crystal  symmetry  functional  result
Pt$_5$B$_2$  C2/c, monoclinic  r2SCAN  imaginary part of the dielectric constant due to interband transitions at 0.5 eV 54; imaginary part of the dielectric constant due to interband transitions at 0.75 eV 40; imaginary part of the dielectric constant due to interband transitions at 1 eV 32; imaginary part of the dielectric constant due to interband transitions at 1.25 eV 23; imaginary part of the dielectric constant due to interband transitions at 1.5 eV 20; imaginary part of the dielectric constant due to interband transitions at 2 eV 16
Zr$_4$CoBi  P2$_1$/m, monoclinic  r2SCAN  imaginary part of the dielectric constant due to interband transitions at 0.5 eV 50; imaginary part of the dielectric constant due to interband transitions at 0.75 eV 35; imaginary part of the dielectric constant due to interband transitions at 1 eV 33; imaginary part of the dielectric constant due to interband transitions at 1.25 eV 28; imaginary part of the dielectric constant due to interband transitions at 1.5 eV 27; imaginary part of the dielectric constant due to interband transitions at 2 eV 22
TiFe3Rh4  P4/mmm  r2SCAN  imaginary part of the dielectric constant due to interband transitions at 0.5 eV 31; imaginary part of the dielectric constant due to interband transitions at 0.75 eV 28; imaginary part of the dielectric constant due to interband transitions at 1 eV 28; imaginary part of the dielectric constant due to interband transitions at 1.25 eV 26; imaginary part of the dielectric constant due to interband transitions at 1.5 eV 29; imaginary part of the dielectric constant due to interband transitions at 2 eV 41
CoPtSn$_4$  P4/mmm, tetragonal  r2SCAN  imaginary part of the dielectric constant due to interband transitions at 3 eV 16; imaginary part of the dielectric constant due to interband transitions at 5 eV 8.6